{"formula": "SrSi₆N₈", "sg": "Imm2, orthorhombic", "case": "free holes", "xc": "r2SCAN+SOC", "S (900 K, doping 1e+18 cm⁻³) [μV/K]": 791, "S (900 K, doping 1e+19 cm⁻³) [μV/K]": 593, "S (900 K, doping 1e+20 cm⁻³) [μV/K]": 394, "S (900 K, doping 1e+21 cm⁻³) [μV/K]": 196}
{"formula": "BaSrAs", "sg": "F-43m", "xc": "r2SCAN+rVV10", "cohesive energy of the solid [eV/atom]": 3.48, "calculated density [g/cc]": 4.51}
{"formula": "PtAs2", "sg": "Pa-3", "case": "Pt vacancy, in the growth that favours it most", "xc": "r2SCAN with HSE06 band edges", "remark": "further charges may be stable", "formation energy in the 0 charge state with the Fermi level at the valence band maximum [eV]": 4.17, "formation energy in the -1 charge state with the Fermi level at the valence band maximum [eV]": 4.23, "formation energy in the -2 charge state with the Fermi level at the valence band maximum [eV]": 4.47, "formation energy in the -3 charge state with the Fermi level at the valence band maximum [eV]": 4.82, "formation energy in the -4 charge state with the Fermi level at the valence band maximum [eV]": 5.30}
{"formula": "Ni₃Rh₃Zn", "sg": "R3̄, rhombohedral", "xc": "r²SCAN", "V_zz(Ni) [×10²¹ V/m²]": 2.25, "nickel electric field gradient (EFG) asymmetry parameter": 0.12, "abs(C_Q) for Ni [MHz]": 8.80, "highest nuclear quadrupole resonance frequency of nickel [MHz]": 4.41, "V_zz(Rh) [×10²¹ V/m²]": 1.66, "rhodium electric field gradient (EFG) asymmetry parameter": 0.28}
{"formula": "ferroelectric orthorhombic HfO₂", "case": "pair made of an O vacancy defect and a Si-for-Hf substitution", "xc": "HSE06", "pair binding energy (positive = bound) for Fermi level at the host's own trapped hole's level [eV]": 0.72, "pair binding energy (positive = bound) for E_F = E_v + E_g/2 [eV]": 1.40, "pair binding energy (positive = bound) for neutral defects [eV]": 0.64}
{"formula": "orthorhombic BaTiO₃", "case": "Y-for-Ba substitution, 1 of 8 replaced", "xc": "r²SCAN", "a [Å]": 3.979, "unit cell dimension b [Å]": 5.629, "cell parameter along the c axis [Å]": 5.659, "average distance from the impurity site to the 12 nearest atoms [Å]": 2.752, "ΔV_atom/V_atom [%]": -2.657}
{"formula": "CuIn₃P₂S₂", "sg": "P4̄m2, tetragonal", "xc": "TM", "atomic volume [A^3/atom]": 23}
{"formula": "LiCa7Ge3H3", "sg": "Pnma", "xc": "r²SCAN", "computed minimum direct energy gap [eV]": 1.00}